compound & symmetry & system & theory & remark & result \\
\hline
CuNCO & P21/m & (001) in-plane biaxial strain of -0.75% & TPSSh & - & calculated E_g^dir 3.972 eV \\
MnInCrS4 & Imma & - & DFT-r2SCAN & - & hull distance 23 meV/atom; cohesive energy (E_coh) 3.97 eV atom⁻¹; ρ 4.10 g cm⁻³ \\
Cs2RbInF4 & P2/m & - & PET-MAD-S 1.6+D3(BJ) (machine-learned potential) & - & lowest optical-branch frequency at the BZ center (negative for an imaginary mode) -102.6 cm⁻¹ \\
La6Pt3Ge & P21/m & - & DFT-r2SCAN & - & density of states at the Fermi level with spin-orbit coupling 0.94 per eV per atom \\
ZnSO4·H2O (010) & C2/c & terminated by 2 O over 2 H, from the bulk band edges & DFT-HSE06 & - & conduction band minimum below the vacuum level 2.84 eV \\
alumotantite (aluminum orthotantalate) & - & - & DFT-r2SCAN & without LO-TO splitting & highest Γ-point phonon frequency 870 cm⁻¹ \\
InCrAsO6 & P42nm & - & r²SCAN+U & - & magnetic moment per atom 0.22 μB per atom \\
BaY2Mo4O16 & C2/c & - & DFT-r2SCAN & - & electron DOS effective mass 8.8 mₑ; effective conduction band density of states (300 K) 6.5e+20 cm^-3; energy separation between the two lowest conduction bands 0.00 eV; hole effective mass m_p* 7.0 mₑ; hole density-of-states effective mass 7.5 mₑ; effective valence band density of states (300 K) 5.1e+20 cm^-3 \\